[DFT (r2SCAN)] HfCuAu [I4mm, No. 107]: ρλ along the worst axis = 29.0 ×10⁻¹⁶ Ω m², spin polarization of the current = -2 %
[DFT (r2SCAN)] Ca2YMg [P4mm, No. 99]: ρλ along the worst axis = 37.7 ×10⁻¹⁶ Ω m²
[DFT (r2SCAN)] Ca2LaRh9 [R-3m, No. 166]: ρλ along the worst axis = 22.3 ×10⁻¹⁶ Ω m²
[DFT (r2SCAN)] Sr2Pd4GeAs3 [P-4m2, No. 115]: ρλ along the worst axis = 20.5 ×10⁻¹⁶ Ω m²
[DFT (r2SCAN)] Y2Pt2In [P4/mbm, No. 127]: ρλ along the worst axis = 16.4 ×10⁻¹⁶ Ω m²
[DFT (r2SCAN)] Ca8GaGe2 [C2/m, No. 12]: ρλ along the worst axis = 107 ×10⁻¹⁶ Ω m², spin polarization of the current = 41 %
[DFT (r2SCAN)] Y4Au3Zn [Pmm2]: ρλ along the worst axis = 27.5 ×10⁻¹⁶ Ω m²
[DFT (r2SCAN)] Mo4Al3 [I4/mmm, No. 139]: ρλ along the worst axis = 49.6 ×10⁻¹⁶ Ω m², spin polarization of the current = 14 %